DFT results

GaInSe₃ (R3m, rhombohedral) / r2SCAN+rVV10 / unit cell volume (hexagonal axes) 381.9 Å³ / number of formula units Z 3
Al₄NiCoRh₂ (P4/mmm, tetragonal) / PBEsol / unit cell volume (Z = 1) 99.41 Å³
GaAgSeTe (Cc, monoclinic) / HSE06 / unit cell volume (16 atoms) 446.6 Å³ / volume per atom 27.91 Å³
Ag4BrCl3 (Pm-3m) / PBEsol / unit cell volume (8 atoms) 167.1 Å³ / volume per atom 20.89 Å³
Ga₃BN₃P (P3m1, trigonal) / MACE-MPA-0 (machine-learned potential) / unit cell volume 95.12 Å³ / number of atoms in the cell 8
Ni₂Se₃ (R-3m, rhombohedral) / rev-vdW-DF2 / unit cell volume (hexagonal axes, 30 atoms) 519.7 Å³
Ga₄InAlP₄Sb₂ (P1, triclinic) / PET-OMAD-S (machine-learned potential) / unit cell volume (12 atoms) 281.5 Å³
LaBa₂AsO₆ (Fm-3m, cubic) / WC / unit cell volume (40 atoms) 595.8 Å³